Calculated properties

At the r²SCAN+rVV10 level, monoclinic Mg(BF4)2 (space group C2/m) shows a C_v(50 K) of 42 J/(mol K), a C_v(100 K) of 87 J/(mol K), a C_v(200 K) of 147 J/(mol K), a C_v(298 K) of 186 J/(mol K), a C_v(600 K) of 240 J/(mol K) and a C_v(1000 K) of 260 J/(mol K).

According to r²SCAN+rVV10, monoclinic Ag2ZnSnTeS3 (space group Cm) has a C_v(50 K) of 79.2 J/(mol K), a C_v(100 K) of 130.4 J/(mol K), a C_v(200 K) of 173.6 J/(mol K), a C_v(298 K) of 186.4 J/(mol K), a C_v(600 K) of 196.0 J/(mol K) and a C_v(1000 K) of 198.4 J/(mol K).

At the r²SCAN+rVV10 level, tetragonal Ba4As2S (space group I-42d) shows a C_v(50 K) of 93.8 J/(mol K), a C_v(100 K) of 144.2 J/(mol K), a C_v(200 K) of 165.9 J/(mol K), a C_v(298 K) of 170.8 J/(mol K), a C_v(600 K) of 173.6 J/(mol K) and a C_v(1000 K) of 174.3 J/(mol K).

According to r²SCAN+rVV10, monoclinic Mn2PtSe6 (space group C2/m) has a C_v(50 K) of 63.0 J/(mol K), a C_v(100 K) of 141.3 J/(mol K), a C_v(200 K) of 196.2 J/(mol K), a C_v(298 K) of 211.5 J/(mol K), a C_v(600 K) of 221.4 J/(mol K) and a C_v(1000 K) of 223.2 J/(mol K).

At the r²SCAN+rVV10 level, orthorhombic K2AuBi (space group Cmcm) shows a C_v(50 K) of 63.2 J/(mol K), a C_v(100 K) of 87.2 J/(mol K), a C_v(200 K) of 96.4 J/(mol K), a C_v(298 K) of 98.0 J/(mol K), a C_v(600 K) of 99.2 J/(mol K) and a C_v(1000 K) of 99.6 J/(mol K).

At the r²SCAN+U level, trigonal CuCoGaF6 (space group P-31c) shows a C_v(50 K) of 43.2 J/(mol K), a C_v(100 K) of 97.2 J/(mol K), a C_v(200 K) of 164.7 J/(mol K), a C_v(298 K) of 192.6 J/(mol K), a C_v(600 K) of 215.1 J/(mol K) and a C_v(1000 K) of 221.4 J/(mol K).

At the r2SCAN meta-GGA level, HfAu2 (space group I4/mmm) shows a C_v(50 K) of 39.6 J/(mol K), a C_v(100 K) of 62.4 J/(mol K), a C_v(200 K) of 71.4 J/(mol K), a C_v(298 K) of 73.2 J/(mol K), a C_v(600 K) of 74.4 J/(mol K) and a C_v(1000 K) of 74.7 J/(mol K).

According to r²SCAN+U, SrMgNiF6 (space group P-31c) has a C_v(50 K) of 35.1 J/(mol K), a C_v(100 K) of 90.0 J/(mol K), a C_v(200 K) of 161.1 J/(mol K), a C_v(298 K) of 190.8 J/(mol K), a C_v(600 K) of 215.1 J/(mol K) and a C_v(1000 K) of 221.4 J/(mol K).